A neutral Te vacancy in Sr2MgCdAs2Te in R3m was studied in r2SCAN+rVV10, where its net magnetic moment of the vacancy supercell relative to the pristine supercell equals 0.00 Bohr magnetons.